Simulation summary

* In3Te4 [R-3m]: rev-vdW-DF2 V/N 31.1 Å³ per atom
* BaCaTe2 [R3m]: GGA-PBEsol V/N 36.3 Å³ per atom
* BaAgBiS3 [P21/m]: MACE-MPA-0+D3(BJ) (machine-learned potential) V/N 25.9 Å³ per atom
* trigonal B2Pd9 [No. 162]: r²SCAN V/N 13.7 Å³ per atom